DFT results

| Compound | Space group | Theory | Remark | Magnetic moment [μB/formula unit] |
|---|---|---|---|---|
| Ca3 Cd1 O4 | Cmmm | r2SCAN | - | 0.00 |
| otavite (CdCO3) | R-3c | HSE06 | - | 0.00 |
| O4 Os1 Y1 | P2/c | r2SCAN | - | 0.00 |
| Co1 Ir1 O6 Sr2 | P-1 | r²SCAN+U | - | 0.00 |
| Co2 Cu1 Ir2 Ru2 | Pm | r2SCAN | another spin order may be lower | 4.57 |
| Li3CuZn2Ge2 | P-4m2 | r2SCAN | - | 0.00 |
| CaEuSn4 | P2/m | PBEsol+SOC | another spin order may be lower | 6.93 |
| F32 Ga7 In8 Mo1 | Pm | r2SCAN | the magnetic order is undecided | 3.00 |
| Fe3 Ni5 Zn2 | P4/mmm | PBEsol | another spin order may be lower | 10.14 |
| ZnIn2Te4 | I-42m | r²SCAN+rVV10 | - | 0.00 |
| Cu1 F8 Fe1 Rb4 | I4/mcm | PBE+U | another spin order may be lower | 5.00 |
| Ga1 Mg1 O4 Sc1 | Imma | r²SCAN+U | - | 0.00 |
| Cu1 Mn1 S2 | Cm | r2SCAN | - | 0.00 |
| As6 Hf1 Mo1 Ta4 | P-6m2 | r2SCAN | the magnetic order is undecided | 0.21 |
| Fe2 Pt1 | I4/mmm | r2SCAN | - | 6.43 |
| Ca1 Mn4 Si4 Zr1 | C2/m | PBE | another spin order may be lower | 6.88 |
| Fe1 Pd1 Rh6 | Pmm2 | HSE06 | not the ground state | 11.46 |
| B2 Mg4 Sn1 | C2/m | r2SCAN | - | 0.00 |
| KAlSi | P4/nmm | r2SCAN | - | 0.00 |
| Ni2 Rh3 Sr1 | P6/mmm | r2SCAN | - | 0.00 |
| Cu4 Te4 Zr1 | I-42m | optB86b-vdW | - | 0.00 |
| C2 Si2 Sn1 Ti1 | P3m1 | LDA | - | 0.17 |
| half-Heusler MgAuSn | - | r2SCAN | - | 0.00 |
| β-MgPd3 | Pm-3m | BEEF-vdW | - | 0.00 |
| Mn4Zn3GaGe4 | Amm2 | r2SCAN | another spin order may be lower | 9.94 |
| Al2 Ni1 P2 S8 | C2/m | r²SCAN+rVV10 | - | 0.00 |
| B1 Fe6 Ge2 | P-62m | r2SCAN | - | 13.73 |
| Ce1 Ni5 | P6/mmm | r2SCAN | - | 1.13 |
| Ag2 Ge1 Mg1 O4 | I-4 | r2SCAN | - | 0.00 |
| Na1 Sb1 Zn1 | P4/nmm | r²SCAN+rVV10 | - | 0.00 |
| BaEr2PdO5 | Immm | r2SCAN | another spin order may be lower | 6.67 |
| ThPt6B2 | P-6m2 | r2SCAN | - | 0.00 |